DFT results

When Rb3Sb2 (No. 127) is calculated with r2SCAN+rVV10, the atomic volume is 45.7 Å^3/atom.
When Ni3C (nickel carbide) (No. 182) (lattice parameters set to Ni3N values) is calculated with GGA-PBEsol, the density of states within about 0.2 eV of the Fermi energy is 0.647 states/eV per atom.
When the (010) surface of TlGeON (Pca21) is calculated with HSE06, with the vacuum from r2SCAN+rVV10, the E_vac − E_VBM (HSE06) is 5.53 eV and the depth of the HSE06 conduction band edge below the vacuum level at the most stable surface is 2.06 eV.
We ran the RPA on formation and cohesion (on PBEsol's orbitals) on In2Pt3 (No. 166) (remark: from fcc In) and found that its random-phase-approximation (RPA) formation energy is -0.52 eV/atom.